{"formula": "sodium tetrahydroborate", "sg": "Pnma, no. 62", "xc": "r2SCAN shifted to the HSE06 gap", "direct absorption edge (α = 1 μm⁻¹) [eV]": 8.16, "computed absorption onset energy minus bandgap [eV]": 0.31, "direct absorption edge (α = 10 μm⁻¹) [eV]": 8.40, "coefficient of direct absorption for 589 nm light [per μm]": 0.00, "maximum theoretical PV efficiency for a 0.5-micrometer-thick absorber (direct absorption only) [%]": 0.0}